r²SCAN run on NbCrPt2 [P4/mmm] finished: site-projected magnetic moment of Nb = -0.63 Bohr magnetons, site-projected magnetic moment of Cr = 2.72 Bohr magnetons
r²SCAN run on Ti2ZnAl [P4/mmm] finished: site-projected magnetic moment of Ti = 0.79 Bohr magnetons
r2SCAN+rVV10 run on K2CaUS4 [P2/m] finished: site-projected magnetic moment of U = 1.91 Bohr magnetons
r²SCAN run on FeIr4CuGa2 [P4/mmm] finished: site-projected magnetic moment of Fe = 3.41 Bohr magnetons, site-projected magnetic moment of Ir = 0.27 Bohr magnetons
r²SCAN run on Ca2AgF6 [P-1] finished: site-projected magnetic moment of Ag = 0.59 Bohr magnetons
r²SCAN run on ScMnRuSi2 [I-4m2] finished: site-projected magnetic moment of Sc = -0.11 Bohr magnetons, site-projected magnetic moment of Mn = 2.94 Bohr magnetons, site-projected magnetic moment of Ru = 0.09 Bohr magnetons, site-projected magnetic moment of Si = -0.05 Bohr magnetons
r²SCAN run on NpO2(SO4) [P21/c] finished: site-projected magnetic moment of Np = 0.77 Bohr magnetons
r²SCAN run on LiAc2RhO6 [C2/m] finished: site-projected magnetic moment of Rh = 0.90 Bohr magnetons
r2SCAN+U run on RbPuSn2Br8 [P-1] finished: site-projected magnetic moment of Pu = 4.81 Bohr magnetons
r²SCAN run on Li2Ba2RuO6 [C2/m] finished: site-projected magnetic moment of Ru = 1.08 Bohr magnetons
r2SCAN+rVV10 run on Y5PtSb2 [Pnma] finished: site-projected magnetic moment of Pt = 0.03 Bohr magnetons
r2SCAN+U+rVV10 run on AgCu5Cl12 [P-1] finished: site-projected magnetic moment of Ag = 0.38 Bohr magnetons
r²SCAN run on NiPt2Ag [P4/mmm] finished: site-projected magnetic moment of Ni = 1.10 Bohr magnetons, site-projected magnetic moment of Pt = 0.30 Bohr magnetons
r²SCAN run on ZrCrAl6 [P4/mmm] finished: site-projected magnetic moment of Cr = 2.83 Bohr magnetons
r²SCAN run on Ti2Bi [I4/mmm] finished: site-projected magnetic moment of Ti = 0.41 Bohr magnetons, site-projected magnetic moment of Bi = -0.06 Bohr magnetons
r²SCAN run on Rb4Cu3HgF12 [Im-3m] finished: site-projected magnetic moment of Cu = 0.76 Bohr magnetons
r²SCAN run on PuNiP [P63/mmc] finished: site-projected magnetic moment of Pu = 4.80 Bohr magnetons, site-projected magnetic moment of Ni = -0.22 Bohr magnetons, site-projected magnetic moment of P = -0.08 Bohr magnetons
r²SCAN run on Ni2PdGa [P4/mmm] finished: site-projected magnetic moment of Ni = 0.49 Bohr magnetons, site-projected magnetic moment of Pd = 0.10 Bohr magnetons
r2SCAN+rVV10 run on CsCdPdBr6 [C2] finished: site-projected magnetic moment of Pd = 0.51 Bohr magnetons
r²SCAN run on Ti9ZnIn2 [P4/mmm] finished: site-projected magnetic moment of Zn = -0.05 Bohr magnetons, site-projected magnetic moment of In = -0.07 Bohr magnetons
r2SCAN+rVV10 run on Fe2Te [P-3m1] finished: site-projected magnetic moment of Te = 0.04 Bohr magnetons
r2SCAN+U+rVV10 run on RbCuMn2Cl8 [P-3] finished: site-projected magnetic moment of Cu = -0.71 Bohr magnetons, site-projected magnetic moment of Mn = 4.16 Bohr magnetons
r2SCAN+rVV10 run on C16H26Cl2CoN2O2 [P-1] finished: site-projected magnetic moment of Co = 2.54 Bohr magnetons, site-projected magnetic moment of Cl = 0.04 Bohr magnetons
r2SCAN+rVV10 run on C6H22CuN4O8 [P-1] finished: site-projected magnetic moment of Cu = 0.64 Bohr magnetons
r²SCAN run on Fe3PdPt6 [P21/m] finished: site-projected magnetic moment of Pd = 0.15 Bohr magnetons
r²SCAN run on Co2Ni7Pt2 [C2/m] finished: site-projected magnetic moment of Co = 2.05 Bohr magnetons, site-projected magnetic moment of Pt = 0.33 Bohr magnetons
r²SCAN run on Fe2NiRh5 [I4/mmm] finished: site-projected magnetic moment of Fe = 3.34 Bohr magnetons, site-projected magnetic moment of Ni = 0.84 Bohr magnetons
r²SCAN run on FeCo2 [P4/mmm] finished: site-projected magnetic moment of Fe = 3.02 Bohr magnetons
r2SCAN+U+rVV10 run on MnPaI6 [C2/m] finished: site-projected magnetic moment of Mn = 4.61 Bohr magnetons, site-projected magnetic moment of Pa = 1.06 Bohr magnetons
r²SCAN run on CoNi2Cu2 [P-3m1] finished: site-projected magnetic moment of Co = 2.00 Bohr magnetons, site-projected magnetic moment of Ni = 0.72 Bohr magnetons
r2SCAN+U run on MnPuF6·3H2O [Cc] finished: site-projected magnetic moment of Mn = 4.18 Bohr magnetons, site-projected magnetic moment of Pu = 3.62 Bohr magnetons
r²SCAN run on SrYRh6B4 [Pmmm] finished: site-projected magnetic moment of Y = 0.12 Bohr magnetons